Computed values

r²SCAN+U run on monoclinic Cr4OF11 (P2) finished: switching barrier upper bound = 57.7 meV/atom
r²SCAN run on orthorhombic Mg2GaPN4 (Pmn21) finished: switching barrier upper bound = 336 meV/atom, ideal switching field upper bound = 65.3 MV/cm, non-polar reference's energy above the crystal = 336 meV/atom
r²SCAN run on orthorhombic Mg2SiO4 (Cmc21) finished: switching barrier upper bound = 18.1 meV/atom, polar well depth upper bound = 8.9 meV/atom, ideal switching field upper bound = 16.8 MV/cm, non-polar reference's energy above the crystal = 18.1 meV/atom